Computed values

Measurements on unstrained V3Si (A15, Pm-3n) find a Sommerfeld coefficient of 55.6 mJ/(mol K²). We ran PBEsol+DMFT on cubic trivanadium silicide (V3Si) (-1.5% [111] uniaxial strain) and found that its linear specific heat coefficient γ is 23.420 mJ/(mol K²).
When Sr3Li4Ge2N6 (C2/m) is calculated with r²SCAN, the heat capacity at constant volume (50 K) is 48 J/(mol K), the heat capacity at constant volume (100 K) is 120 J/(mol K), the heat capacity at constant volume (200 K) is 230 J/(mol K), the heat capacity at constant volume (298 K) is 288 J/(mol K), the heat capacity at constant volume (600 K) is 348 J/(mol K) and the heat capacity at constant volume (1000 K) is 364 J/(mol K).